Au$_2$Sr (Imma, no. 74) / LDA / total spin moment per formula unit: 0.00 μB
Co$_4$FeV$_3$ (Amm2, no. 38) / r²SCAN / total spin moment per formula unit: 3.59 μB
Fe$_6$LaCaBa$_4$O$_{16}$ (P1, no. 1) / r2SCAN+U (remark: the magnetic order is undecided) / total spin moment per formula unit: 0.02 μB
C$_{12}$H$_{24}$CoN$_{18}$O$_{10}$ (P$\bar{1}$, no. 2) / r2SCAN+rVV10 / total spin moment per formula unit: 3.00 μB